| compound | space group | case | theory | remark | result |
|---|---|---|---|---|---|
| HgSnZn₂Te₄ | I-4, tetragonal | - | PBEsol | doubtful: the cell is unstable against strain in DFT | c11 50.23 GPa; c12 38.46 GPa; c13 35.14 GPa; c33 44.30 GPa; c44 -13.45 GPa |
| europium (Eu) | Im-3m, cubic | - | r2SCAN+rVV10 | in the listed cell's axes, as a mean over any domains of the calculated Cmme structure | c11 22.6 GPa; c12 13.0 GPa; c13 13.0 GPa; c33 22.6 GPa; c44 17.1 GPa; c66 17.1 GPa |
| Au₂Sb₃ | P6₃/mmc, hexagonal | on the lattice of Au2Bi3 | PET-OMat-S (machine-learned potential) | - | c11 -27.00 GPa; c12 122.8 GPa; c13 43.29 GPa; c33 56.24 GPa; c44 8.05 GPa |
| CdTa₃B₈ | P6/mmm, hexagonal | - | PBEsol | doubtful: the cell is unstable against strain in DFT | c11 538.1 GPa; c12 81.65 GPa; c13 83.01 GPa; c33 147.0 GPa; c44 -18.66 GPa |